Calculations on orthorhombic Ac2BrF5 (Immm) with r²SCAN yield a unit cell volume of 320.5 Å³, a number of formula units Z of 2 and a volume per atom of 20.03 Å³. Calculations on PbSnO3 (Amm2) with DFT-LDA yield a unit cell volume (Z = 2) of 133.3 Å³.